Computed values

Compound; Symmetry; Theory; Wavelength of the reflectance dip [nm]; Reflectance at the dip [%]
KLa₄Te₅; Immm; r2SCAN+rVV10; 560; 14
La₂Pt₃ZnGe₄; P4̄m2; r2SCAN; 620; 41
MgCuSi; C2/m; r2SCAN; 520; 52
ordered ScTe₀.₅Se₀.₅; P6₃/mmc; r2SCAN; 450; 20
CeEu₂Si₄; Immm; r2SCAN; 600; 39